Computed values

monoclinic Ag₃Au₄Zn₂ in C2/m was studied in r²SCAN, where its unscreened free-carrier plasma energy ħω_p equals 7.75 eV, its unscreened plasma energy (minimum over polarisation directions) equals 7.09 eV, its negative of the ratio of the real to the imaginary part of the permittivity at 633 nm equals 3.7, its absorptance averaged over the solar spectrum in the opaque limit equals 16 %, its visible transmittance T_vis at a film thickness of 10 nm equals 47 % and its hyperbolic spectral bandwidth Δ(ħω) equals 0.00 eV.
Within r²SCAN, hexagonal ScAuZn in P6̄m2 is found to have an unscreened free-carrier plasma energy ħω_p of 4.70 eV, an unscreened plasma energy (minimum over polarisation directions) of 4.27 eV, a lowest plasmon frequency of 11.78 eV, a negative of the ratio of the real to the imaginary part of the permittivity at 633 nm of 0.43, an absorptance averaged over the solar spectrum in the opaque limit of 38 % and a visible transmittance T_vis at a film thickness of 10 nm of 33 %.
Cu3HfS4 in Amm2 was studied in r²SCAN, where its unscreened free-carrier plasma energy ħω_p equals 2.56 eV, its unscreened plasma energy (minimum over polarisation directions) equals 2.35 eV, its lowest plasmon frequency equals 19.54 eV, its absorptance averaged over the solar spectrum in the opaque limit equals 68 %, its visible transmittance T_vis at a film thickness of 10 nm equals 50 % and its hyperbolic spectral bandwidth Δ(ħω) equals 0.00 eV.
Within r²SCAN, cubic Sr₂MgSn in Fm3̄m is found to have an unscreened free-carrier plasma energy ħω_p of 2.32 eV, a lowest plasmon frequency of 10.69 eV, an absorptance averaged over the solar spectrum in the opaque limit of 42 %, a visible transmittance T_vis at a film thickness of 10 nm of 24 % and an avg. Im ε_inter for λ from 800 to 2500 nm of 25.
Er2Zn17 in R-3m was studied in r²SCAN, where its unscreened free-carrier plasma energy ħω_p equals 4.50 eV, its unscreened plasma energy (minimum over polarisation directions) equals 4.42 eV, its lowest plasmon frequency equals 12.62 eV, its negative of the ratio of the real to the imaginary part of the permittivity at 633 nm equals 0.03, its absorptance averaged over the solar spectrum in the opaque limit equals 35 % and its visible transmittance T_vis at a film thickness of 10 nm equals 14 %.
Within r2SCAN+rVV10, trigonal BiNi₂Te₃ in P3̄m1 is found to have an unscreened free-carrier plasma energy ħω_p of 4.23 eV, an unscreened plasma energy (minimum over polarisation directions) of 3.39 eV, a lowest plasmon frequency of 17.50 eV, a negative of the ratio of the real to the imaginary part of the permittivity at 633 nm of 0.40, an absorptance averaged over the solar spectrum in the opaque limit of 34 % and a visible transmittance T_vis at a film thickness of 10 nm of 24 %.
orthorhombic Y₄PdS₃ in Cmmm was studied in r²SCAN, where its unscreened free-carrier plasma energy ħω_p equals 3.08 eV, its unscreened plasma energy (minimum over polarisation directions) equals 2.83 eV, its lowest plasmon frequency equals 12.88 eV, its absorptance averaged over the solar spectrum in the opaque limit equals 50 %, its visible transmittance T_vis at a film thickness of 10 nm equals 46 % and its hyperbolic spectral bandwidth Δ(ħω) equals 0.00 eV.
Within r2SCAN+rVV10, tetragonal La₂Sb₂TeS in P4mm is found to have an unscreened free-carrier plasma energy ħω_p of 4.35 eV, an unscreened plasma energy (minimum over polarisation directions) of 0.35 eV, a lowest plasmon frequency of 15.09 eV, an absorptance averaged over the solar spectrum in the opaque limit of 51 %, a visible transmittance T_vis at a film thickness of 10 nm of 59 % and a hyperbolic spectral bandwidth Δ(ħω) of 0.63 eV.
Within r²SCAN, tetragonal Rh₂AuBi₂ in P4/mbm is found to have an unscreened free-carrier plasma energy ħω_p of 3.19 eV, an unscreened plasma energy (minimum over polarisation directions) of 2.47 eV, a lowest plasmon frequency of 10.78 eV, an absorptance averaged over the solar spectrum in the opaque limit of 40 %, a visible transmittance T_vis at a film thickness of 10 nm of 23 % and a hyperbolic spectral bandwidth Δ(ħω) of 0.00 eV.
orthorhombic CuZn₂Ga in Pmmn was studied in r²SCAN, where its unscreened free-carrier plasma energy ħω_p equals 7.56 eV, its unscreened plasma energy (minimum over polarisation directions) equals 6.76 eV, its lowest plasmon frequency equals 13.67 eV, its negative of the ratio of the real to the imaginary part of the permittivity at 633 nm equals 0.42, its absorptance averaged over the solar spectrum in the opaque limit equals 24 % and its visible transmittance T_vis at a film thickness of 10 nm equals 10 %.
tetragonal Hf₂CuAs₃ in P4̄m2 was studied in r²SCAN, where its unscreened free-carrier plasma energy ħω_p equals 4.34 eV, its unscreened plasma energy (minimum over polarisation directions) equals 2.46 eV, its lowest plasmon frequency equals 19.02 eV, its absorptance averaged over the solar spectrum in the opaque limit equals 47 %, its visible transmittance T_vis at a film thickness of 10 nm equals 28 % and its hyperbolic spectral bandwidth Δ(ħω) equals 0.00 eV.
SrPdP in P-6m2 was studied in r²SCAN, where its unscreened free-carrier plasma energy ħω_p equals 4.94 eV, its unscreened plasma energy (minimum over polarisation directions) equals 1.55 eV, its lowest plasmon frequency equals 3.48 eV, its onset of interband transitions equals 0.70 eV, its transparency window width above the plasmon energy equals 0.00 eV and its absorptance averaged over the solar spectrum in the opaque limit equals 49 %.